Simulation summary

| Formula | Space group | Method | Alloy formation enthalpy from the F-43m parent compounds MgTe and MgSe [meV atom⁻¹] |
|---|---|---|---|
| ordered MgTe0.5Se0.5 | P-4m2, No. 115 | LDA | 17.80 |